Zr3TiFe4H4 [Fmm2] by DFT-r2SCAN (remark: doubtful: the cells may be in different spin or electronic states, so their differences needn't come from the stated change) → cell volume V (48 atoms) 541.6 Å³
cubic RbCl [No. 221] by DFT-PBE → unit cell volume (2 atoms) 64.34 Å³, volume per atom 32.17 Å³
monoclinic Ho<sub>13</sub>Cr<sub>5</sub>Sb<sub>6</sub>O<sub>42</sub> [No. 12] by r2SCAN+U → unit cell volume (Z = 2) 1596 Å³
rhombohedral AgMnSe<sub>2</sub> [No. 160] by DFT-r2SCAN → unit-cell volume (hexagonal axes) 262.1 Å³, number of formula units Z 3
Ba2Cl3F [Pmc21] by PBE+D3(BJ) → volume of the unit cell (Z = 2) 321.1 Å³
hexagonal LaPrCl<sub>6</sub> [No. 174] by DFT-PBEsol → cell volume V (8 atoms) 201.9 Å³
triclinic Ti<sub>3</sub>WO<sub>8</sub> [No. 1] by DFT-PBE → cell volume (12 atoms) 121.2 Å³, volume per atom 10.10 Å³
trigonal Ba<sub>2</sub>SrS<sub>3</sub> [No. 164] by PET-MAD-S 1.6+D3(BJ) (machine-learned potential) → unit cell volume 184.4 Å³, number of atoms in the cell 6
rhombohedral CdInPSe [No. 160] by DFT-r2SCAN → unit cell volume (hexagonal axes, Z = 3) 324.8 Å³, volume per atom 27.07 Å³
Ga5AlN4Sb2 [Pmm2] by MACE-MPA-0 (machine-learned potential) → unit cell volume 194.9 Å³, number of formula units Z 1, volume per atom 16.24 Å³
orthorhombic LiSrAs [No. 62] by r2SCANh → cell volume (Z = 4) 278.2 Å³
Ni2AuIn2 [P3m1] by DFT-PBEsol → volume of the unit cell (5 atoms) 82.91 Å³
hexagonal BaPb<sub>5</sub>Sr<sub>2</sub>Ta<sub>4</sub>O<sub>18</sub> [No. 174] by r2SCAN+rVV10 → unit cell volume (Z = 1) 475.8 Å³
cubic WO<sub>3</sub> by DFT-PBEsol → unit cell volume 54.84 Å³, number of formula units Z 1, volume per atom 13.71 Å³
MgCdSTe [R3m] by BEEF-vdW → volume of the unit cell (hexagonal axes) 358.6 Å³, number of formula units Z 3
tetragonal PbTiO<sub>3</sub> [No. 99] by DFT-r2SCAN → volume of the conventional unit cell (5 atoms) 66.21 Å³
monoclinic TiVO<sub>4</sub> [No. 8] by MACE-MPA-0 (machine-learned potential) → unit cell volume 292.7 Å³, number of atoms in the cell 24, volume per atom 12.20 Å³
triclinic Na<sub>8</sub>Mo<sub>2</sub>N<sub>4</sub>SO<sub>3</sub> [No. 1] by DFT-HSE06 → volume of the conventional unit cell (18 atoms) 293.8 Å³
tetragonal Ir<sub>2</sub>NiO<sub>6</sub> [No. 136] by DFT-PBEsol → conventional cell volume (18 atoms) 181.5 Å³, volume per atom 10.08 Å³
orthorhombic YAgAl [No. 44] by PET-OMat-S (machine-learned potential) → unit cell volume (12 atoms) 261.0 Å³
rhombohedral K<sub>4</sub>BeSb<sub>2</sub> [No. 166] by DFT-r2SCAN → cell volume V (hexagonal axes) 852.8 Å³, number of formula units Z 3
tetragonal Ta<sub>2</sub>AsPO<sub>10</sub> [No. 115] by DFT-r2SCAN → cell volume 172.4 Å³, number of formula units Z 1, volume per atom 12.31 Å³
orthorhombic TaSe<sub>2</sub> [No. 44] by DFT-PBE → cell volume (12 atoms) 261.0 Å³
triclinic TlMg<sub>2</sub>Br<sub>6</sub> [No. 2] by r2SCAN+rVV10 → unit cell volume 520.4 Å³, number of atoms in the cell 18, volume per atom 28.91 Å³